First-principles data

* Nd4Na5Si4O16F (I-4), Nd monovacancy (V(Nd)): DD-RSH-CAM (remark: further charges may be stable; 4f levels left out) (0/-1) defect level above the top of the valence band 2.53 eV, (0/-1) defect level below the bottom of the conduction band 5.91 eV, (-1/-2) defect level above the top of the valence band 3.47 eV, (-1/-2) defect level below the bottom of the conduction band 4.97 eV, (-2/-3) defect level above the top of the valence band 3.54 eV, (-2/-3) defect level below the bottom of the conduction band 4.90 eV
* PtBiAs (P213): DFT-r2SCAN magnitude of e²qQ/h at the As site 10.3 MHz, highest ν_NQR(As) 5.16 MHz